Formula; Space group; Case; Theory; Strain-induced change in total energy [meV per atom]; σ (uniaxial, tension positive) [GPa]
rhombohedral ordered Mg₀.₅Hg₀.₅O; R-3m, #166; +2% [1-100] uniaxial strain; SCAN+rVV10; 1.983; 2.681